Computed values

| formula | space group | theory | result |
|---|---|---|---|
| YPdAl | Pnma | r2SCAN, from the Fermi surface | mean plasma frequency 3.48 eV |
| MgGa₂Te₄ | I4̄2m | a fit to the RPA's screening (on r2SCAN's bands) | inverse range of the screening 1.14 Å⁻¹ |